First-principles data

Formula & Space group & Theory & Result \\
\hline
orthorhombic VOBr & #59 & r2SCAN+U+rVV10 & average QTAIM atomic volume of V 8.8 Å³; average QTAIM atomic volume of O 12.2 Å³; average QTAIM atomic volume of Br 33.0 Å³ \\
tetragonal Ca2Ag3GaAl4 & #115 & r2SCAN meta-GGA & average QTAIM atomic volume of Ca 14.8 Å³; average QTAIM atomic volume of Ag 30.8 Å³; average QTAIM atomic volume of Ga 25.4 Å³; average QTAIM atomic volume of Al 14.3 Å³ \\
monoclinic Li4TaVO6 & #5 & r2SCAN+U & average QTAIM atomic volume of Li 3.0 Å³; average QTAIM atomic volume of Ta 8.8 Å³; average QTAIM atomic volume of V 7.7 Å³; average QTAIM atomic volume of O 13.6 Å³ \\
monoclinic Rb3NaFe2Cl8 & #12 & r2SCAN+U+rVV10 & average QTAIM atomic volume of Rb 29.2 Å³; average QTAIM atomic volume of Na 8.6 Å³; average QTAIM atomic volume of Fe 13.4 Å³; average QTAIM atomic volume of Cl 34.7 Å³ \\